DFT results

| formula | space group | system | theory | result | observed |
|---|---|---|---|---|---|
| ScHfZrAl | Pmmm | - | DFT-r2SCAN | ΔH_f -0.24 eV atom⁻¹ | - |
| tetragonal Rb2PbCl2F4 | I4/mmm | - | DFT-HSE06 | calculated E_g 4.40 eV | - |
| orthorhombic HfZrNiSi3 | Amm2 | with the lattice vectors of HfTiNiSi3 | DFT-PBEsol | lowest optical-branch frequency at the BZ center (negative for an imaginary mode) 128.1 cm^-1 | - |
| rhombohedral CaMg2Pd2Sn2 | R-3m | - | DFT-r2SCAN | tin electric field gradient (V_zz) -2.32 ×10²¹ V/m²; η of the EFG at Sn 0.00 | - |
| C8H20AlNO | P-1 | - | r2SCAN+rVV10 | ΔH_f -0.23 eV atom⁻¹ | - |
| orthorhombic K2ThF6 | Immm | - | DFT-r2SCAN | Bader partial charge averaged over K sites 0.90 e; Bader partial charge averaged over Th sites 3.01 e; Bader partial charge averaged over F sites -0.80 e | - |
| monoclinic Tl2Np2HfS6 | C2/m | - | r2SCAN+rVV10 | electron effective mass m* 1.10 m_e | - |
| monoclinic Sr3Pd2Zn4 | C2/m | - | DFT-r2SCAN | ΔH_f -0.43 eV atom⁻¹ | - |
| TmNiSi2 | Cmcm | - | DFT-r2SCAN | bulk modulus K 138 GPa | - |
| MnInZrF7 | Cmcm | - | r2SCAN+U | C44 10.4 GPa; C55 13.3 GPa; C66 21.0 GPa | - |
| monoclinic antimony trisulfide (Sb2S3) | C2/m | - | r2SCAN+rVV10 | ΔH_f -0.28 eV atom⁻¹ | Sb2S3 (amorphous, orange): formation enthalpy = -36 kcal/mol (298 K) |
| SrBi(CO3)2 | C2/c | - | DFT-r2SCAN | Bader partial charge averaged over Sr sites 1.68 e; Bader partial charge averaged over Bi sites 1.43 e; Bader partial charge averaged over C sites 2.33 e; Bader partial charge averaged over O sites -1.29 e | - |